DFT results

Cs2SnO2 (P-1, No. 2) | r2SCAN+rVV10 | density 5.06 g/cm³ | energy above competing phases -12 meV/atom | cohesive energy 3.70 eV/atom
PtAl (R-3m, No. 166) | r²SCAN | density 12.47 g/cm³ | mean distance to the nearest neighbour 2.625 Å | lattice constant a 2.910 Å | lattice constant c 12.10 Å | mean distance from the Al site to its 12 nearest neighbours 2.767 Å; vs experiment: PtAl (P213): density = 12.8 g/cm³ (X-ray)
Cr2RuS5 (P2_1/c, No. 14) | r2SCAN+rVV10 | density 4.71 g/cm³ | energy above competing phases 92 meV/atom | cohesive energy 4.54 eV/atom
HfRu (Fd-3m, No. 227) | r²SCAN | density 13.82 g/cm³ | energy above competing phases 746 meV/atom | cohesive energy 6.45 eV/atom | states at Fermi level 0.74 per eV per atom
melt-quenched amorphous Ge0.42Si0.22Te0.36 | r2SCAN+rVV10 (remark: a learned potential made the glass) | density 4.90 g/cm³
Ti4NbN2 (R-3m) | r²SCAN | density 5.58 g/cm³
NiN2S2 (C2/m, No. 12) | r2SCAN+rVV10 (remark: elastically unstable) | density 2.78 g/cm³
melt-quenched amorphous Ge0.06As0.1Te0.76Se0.08 | r2SCAN+rVV10 (remark: a learned potential made the glass) | density 5.46 g/cm³
melt-quenched amorphous Si0.5Al0.25Ba0.25O1.625 | r2SCAN+rVV10 (remark: a learned potential made the glass) | density 3.417 g/cm³ | Young's modulus 62.485 GPa | mean coordination of the cations 4.926 | mean bond length 2.116 Å | formation energy -3.160 eV/atom
Ba2Au2SnSbGe4 (Amm2, No. 38) | r²SCAN | density 7.962 g/cm³ | mean distance to the nearest neighbour 2.852 Å | lattice constant a 6.908 Å | lattice constant b 6.887 Å | lattice constant c 10.52 Å | mean distance from the Au site to its 5 nearest neighbours 2.669 Å
ZrNb5InSb (Pmm2, No. 25) | r2SCAN+rVV10 | density 8.67 g/cm³ | cohesive energy 5.87 eV/atom | states at Fermi level 1.245 per eV per atom
Be2Al5Si2As9 (C2, No. 5) | r²SCAN | density 3.85 g/cm³ | energy above competing phases 34 meV/atom | cohesive energy 3.82 eV/atom
In2NiAu3Sn3 (P3m1, No. 156) | r²SCAN | density 10.06 g/cm³ | mean distance to the nearest neighbour 2.731 Å | lattice constant a 4.564 Å | lattice constant c 11.30 Å | mean distance from the Ni site to its 10 nearest neighbours 2.960 Å
SrSnNbN3 (P2_1/m, No. 11) | r²SCAN | density 5.44 g/cm³ | energy above competing phases 148 meV/atom | cohesive energy 5.05 eV/atom
Ba3Nb2S7 (I4/mmm, No. 139) | r²SCAN | density 4.56 g/cm³ | energy above competing phases 30 meV/atom | cohesive energy 5.15 eV/atom | states at Fermi level 0.23 per eV per atom
MgHf3N4 (I4/mmm, No. 139) | r²SCAN | density 11.34 g/cm³ | energy above competing phases 15 meV/atom | cohesive energy 6.81 eV/atom | states at Fermi level 0.20 per eV per atom
LaMoS3 (R-3, No. 148) | r²SCAN | density 3.88 g/cm³ | energy above competing phases 359 meV/atom | cohesive energy 5.03 eV/atom
YPd4Al8 (I4/mmm, No. 139) | BEEF-vdW | density 5.66 g/cm³ | energy above competing phases 25 meV/atom | states at Fermi level 0.29 per eV per atom
SnSb2O7 (P2_1/c, No. 14) | r2SCAN+rVV10 | density 6.80 g/cm³ | energy above competing phases 2 meV/atom | cohesive energy 4.53 eV/atom
amorphous Zr62Hf38 oxynitride with 38% N | r2SCAN+rVV10 (remark: a learned potential made the glass) | density 7.19 g/cm³
In2WO5(O2) (Pna21) | r2SCAN+rVV10 | density 7.80 g/cm³ | energy above competing phases 155 meV/atom | cohesive energy 5.11 eV/atom
half-Heusler YPdSb (F-43m) | r2SCAN+rVV10 | density 7.50 g/cm³ | energy above competing phases -130 meV/atom | cohesive energy 5.10 eV/atom
melt-quenched amorphous Hf0.66Al0.19Ti0.15O1.905 | r2SCAN+rVV10 (remark: a learned potential made the glass) | density 7.755 g/cm³ | Young's modulus 145.624 GPa | mean coordination of the cations 5.975 | mean bond length 2.040 Å | formation energy -3.582 eV/atom
pyrite-type MgTe2 (Pa-3, No. 205) | r2SCAN+rVV10 | density 5.31 g/cm³ | energy above competing phases -30 meV/atom | cohesive energy 2.99 eV/atom
melt-quenched amorphous Ge0.41Sb0.23Se0.36 | r2SCAN+rVV10 (remark: a learned potential made the glass) | density 5.235 g/cm³ | Young's modulus 35.878 GPa | mean coordination 3.080 | mean bond length 2.567 Å | formation energy -0.036 eV/atom
Sr2Ti3O8 (C2/m, No. 12) | r²SCAN | density 4.29 g/cm³ | energy above competing phases 46 meV/atom | cohesive energy 6.48 eV/atom
amorphous Mo59Ta41 | r²SCAN (remark: a learned potential made the glass) | density 12.7 g/cm³
Hf5Si3B (P6_3/mcm, No. 193) | r²SCAN | density 10.91 g/cm³ | energy above competing phases 68 meV/atom | cohesive energy 6.59 eV/atom | states at Fermi level 0.57 per eV per atom
melt-quenched amorphous Ge0.27As0.2Te0.53 | r2SCAN+rVV10 (remark: a learned potential made the glass) | density 5.29 g/cm³
pyrochlore La2Ti2O7 | r²SCAN | density 5.69 g/cm³ | cohesive energy 6.95 eV/atom; vs experiment: La2Ti2O7 (P21): density = 5.6 g/cm³
Lu2W3O12 (Pbcn) | r²SCAN | density 5.29 g/cm³ | energy above competing phases -5 meV/atom | cohesive energy 6.75 eV/atom
a-Co0.66Nb0.18Ta0.16 | r²SCAN (remark: a learned potential made the glass) | density 10.7 g/cm³